P63/mmc BN(0001) on Pnnm In4Te3(010) was studied in r²SCAN+rVV10, where its work of separation (WoS) equals 0.16 J/m2, its shortest film–substrate distance equals 3.63 Å and its interface dipole potential step ΔV equals -0.29 eV.
Within r²SCAN+rVV10, a Mg (0001) [P63/mmc]/TiAl (101) [P4/mmm] junction is found to have a work of separation (WoS) of 2.04 J/m2, a shortest film–substrate distance of 2.71 Å and a work function difference (film minus the substrate) of -0.539 eV.
Within r²SCAN+rVV10, a Ni2B (101) [I4/mcm]/Au (111) [Fm-3m] junction is found to have a work of separation (WoS) of 3.04 J/m2, a shortest film–substrate distance of 2.19 Å and a work function difference (film minus the substrate) of -0.32 eV.
Within r²SCAN+rVV10, a NbGa3 (101) [I4/mmm]/Nb3Si2 (111) [P4/mbm] junction is found to have a work of separation (WoS) of 3.83 J/m2, a shortest film–substrate distance of 2.35 Å and a work function difference (film minus the substrate) of 0.40 eV.
Within r²SCAN+rVV10, Pd(001) on LiCl(001) (rock salt structure) (remark: this method failed a lab check: a work of adhesion's change between two substrates) is found to have an interfacial cleavage energy of 0.65 J/m2, a metal–substrate work of adhesion W_a (not exceeding 2σ_metal) of 0.65 J/m2 and a contact angle θ of 134 degrees.
Fm-3m Cu(100) on I41/a SrZnF4(001) was studied in r²SCAN+rVV10 (remark: this method failed a lab check: work of separation), where its work of separation (WoS) equals 0.580 J/m2.
a TiPtGe (110) [F-43m]/BN (110) [F-43m] junction was studied in r²SCAN+rVV10, where its work of separation (WoS) equals 1.35 J/m2, its shortest film–substrate distance equals 2.04 Å and its interface dipole potential step ΔV equals -0.831 eV.
Within r²SCAN+rVV10, a FeNi3 (110) [Pm-3m]/BaSnO3 (110) [Pm-3m] junction (remark: this method failed a lab check: work of separation) is found to have a work of separation (WoS) of 2.13 J/m2.